First-principles data

Formula, Symmetry, Functional, Result
CdPtSbO6, "P-31c, trigonal", DFT-r2SCAN, Bader partial charge averaged over Cd sites 1.44 e; Bader partial charge averaged over Pt sites 1.81 e; Bader partial charge averaged over Sb sites 3.00 e; Bader partial charge averaged over O sites -1.04 e
Ca2NbIr4Ge3, P-4m2, DFT-r2SCAN, Bader partial charge averaged over Ca sites 1.43 e; Bader partial charge averaged over Nb sites 1.30 e; Bader partial charge averaged over Ir sites -1.19 e; Bader partial charge averaged over Ge sites 0.20 e
La5Pd, "Cmmm, orthorhombic", DFT-r2SCAN, Bader partial charge averaged over La sites 0.36 e; Bader partial charge averaged over Pd sites -1.79 e
Sr5Pt2In, "I4/mcm, tetragonal", DFT-r2SCAN, Bader partial charge averaged over Sr sites 1.24 e; Bader partial charge averaged over Pt sites -1.85 e; Bader partial charge averaged over In sites -2.48 e
SrGe(AsO4)2, "C2/m, monoclinic", DFT-r2SCAN, Bader partial charge averaged over Sr sites 1.72 e; Bader partial charge averaged over Ge sites 2.64 e; Bader partial charge averaged over As sites 2.85 e; Bader partial charge averaged over O sites -1.26 e
Na2Li5Sn4, R-3m, DFT-r2SCAN, Bader partial charge averaged over Na sites 0.78 e; Bader partial charge averaged over Li sites 0.86 e; Bader partial charge averaged over Sn sites -1.46 e
(O2)Bi2F6, Cmce, r2SCAN+rVV10, Bader partial charge averaged over Bi sites 2.25 e; Bader partial charge averaged over O sites -0.01 e; Bader partial charge averaged over F sites -0.75 e
LaSc5, "Cm, monoclinic", DFT-r2SCAN, Bader partial charge averaged over La sites -0.40 e
NpZrS4, "C2/m, monoclinic", r2SCAN+rVV10, Bader partial charge averaged over Np sites 2.03 e; Bader partial charge averaged over Zr sites 2.21 e; Bader partial charge averaged over S sites -1.06 e
Pd5Pt7, "C2/m, monoclinic", DFT-r2SCAN, Bader partial charge averaged over Pd sites 0.12 e; Bader partial charge averaged over Pt sites -0.09 e
Mg2Pd2Si3, "C2/m, monoclinic", DFT-r2SCAN, Bader partial charge averaged over Mg sites 1.62 e; Bader partial charge averaged over Pd sites -1.40 e; Bader partial charge averaged over Si sites -0.15 e
AgZn8Ga2, "C2/m, monoclinic", DFT-r2SCAN, Bader partial charge averaged over Ag sites -0.37 e; Bader partial charge averaged over Zn sites 0.07 e; Bader partial charge averaged over Ga sites -0.08 e
Rh2HfAl, "P4/mmm, tetragonal", DFT-r2SCAN, Bader partial charge averaged over Rh sites -1.68 e; Bader partial charge averaged over Hf sites 1.69 e; Bader partial charge averaged over Al sites 1.66 e
Cu2MgSiSe2S2, "Fmm2, orthorhombic", DFT-r2SCAN, Bader partial charge averaged over Cu sites 0.47 e; Bader partial charge averaged over Mg sites 1.67 e; Bader partial charge averaged over Si sites 2.40 e; Bader partial charge averaged over Se sites -1.17 e; Bader partial charge averaged over S sites -1.33 e
AgAu7Ga2Sn2, "I4/mmm, tetragonal", DFT-r2SCAN, Bader partial charge averaged over Ag sites 0.27 e; Bader partial charge averaged over Au sites -0.44 e; Bader partial charge averaged over Ga sites 0.69 e; Bader partial charge averaged over Sn sites 0.71 e
SrPd2GaGe, "P4/nmm, tetragonal", DFT-r2SCAN, Bader partial charge averaged over Sr sites 1.41 e; Bader partial charge averaged over Pd sites -0.78 e; Bader partial charge averaged over Ga sites 0.20 e; Bader partial charge averaged over Ge sites -0.05 e
Sc13Ga2, "P-1, triclinic", DFT-r2SCAN, Bader partial charge averaged over Sc sites 0.48 e; Bader partial charge averaged over Ga sites -2.56 e
WO2I2, P4/mmm, r2SCAN+rVV10, Bader partial charge averaged over W sites 2.63 e; Bader partial charge averaged over O sites -1.09 e; Bader partial charge averaged over I sites -0.22 e
Cs2Mg2S3, "C2/m, monoclinic", r2SCAN+rVV10, Bader partial charge averaged over Cs sites 0.79 e; Bader partial charge averaged over Mg sites 1.67 e; Bader partial charge averaged over S sites -1.64 e
YV6Ge6, "P6/mmm, hexagonal", DFT-r2SCAN, Bader partial charge averaged over Y sites 1.58 e; Bader partial charge averaged over V sites 0.67 e; Bader partial charge averaged over Ge sites -0.94 e
Ba3Au2Zn, "P4/mmm, tetragonal", DFT-r2SCAN, Bader partial charge averaged over Ba sites 1.17 e; Bader partial charge averaged over Au sites -1.26 e; Bader partial charge averaged over Zn sites -1.01 e
SrSc3(BO3)4, "R32, rhombohedral", DFT-r2SCAN, Bader partial charge averaged over Sr sites 1.68 e; Bader partial charge averaged over Sc sites 2.18 e; Bader partial charge averaged over B sites 2.43 e; Bader partial charge averaged over O sites -1.49 e
BaIn2O4, "Fd-3m, cubic", DFT-r2SCAN, Bader partial charge averaged over Ba sites 1.53 e; Bader partial charge averaged over In sites 1.90 e; Bader partial charge averaged over O sites -1.34 e
TlIn2PaBr8, "P2/m, monoclinic", r2SCAN+rVV10, Bader partial charge averaged over Tl sites 0.71 e; Bader partial charge averaged over In sites 0.76 e; Bader partial charge averaged over Pa sites 2.40 e; Bader partial charge averaged over Br sites -0.58 e
TcSi, "P213, cubic", DFT-r2SCAN, Bader partial charge averaged over Tc sites -0.30 e; Bader partial charge averaged over Si sites 0.30 e
RbTmCl4, "C2/c, monoclinic", r2SCAN+rVV10, Bader partial charge averaged over Rb sites 0.88 e; Bader partial charge averaged over Tm sites 2.13 e; Bader partial charge averaged over Cl sites -0.75 e
Cs9Fe2O8, "C2/c, monoclinic", r2SCAN+U, Bader partial charge averaged over Cs sites 0.79 e; Bader partial charge averaged over Fe sites 1.70 e; Bader partial charge averaged over O sites -1.32 e
LaPdIn5, "P4/mmm, tetragonal", DFT-r2SCAN, Bader partial charge averaged over La sites 1.25 e; Bader partial charge averaged over Pd sites -0.88 e; Bader partial charge averaged over In sites -0.07 e
Zr8C5, R-3m, DFT-r2SCAN, Bader partial charge averaged over Zr sites 1.39 e; Bader partial charge averaged over C sites -2.23 e
ordered PdTe0.5Se1.5, "C2/m, monoclinic", r2SCAN+rVV10, Bader partial charge averaged over Pd sites 0.15 e; Bader partial charge averaged over Te sites 0.31 e; Bader partial charge averaged over Se sites -0.20 e
BaCe2Se3, "P-3m1, trigonal", r2SCAN+rVV10, Bader partial charge averaged over Ba sites 1.30 e; Bader partial charge averaged over Ce sites 1.56 e; Bader partial charge averaged over Se sites -1.48 e
Ca3LaSe4, "Cmmm, orthorhombic", r2SCAN+rVV10, Bader partial charge averaged over Ca sites 1.46 e; Bader partial charge averaged over La sites 1.65 e; Bader partial charge averaged over Se sites -1.51 e